Crystal & Symmetry & Theory & Result \\
\hline
orthorhombic RbYCdS₃ & Cmcm & r2SCAN+rVV10 & hole polaron level depth (ε_pol − E_VBM) 1.24 eV; STH binding energy 0.29 eV \\
rock-salt strontium oxide & - & r2SCAN meta-GGA & hole polaron level depth (ε_pol − E_VBM) 1.32 eV; STH binding energy 0.36 eV; STH level depth on oxygen 1.32 eV \\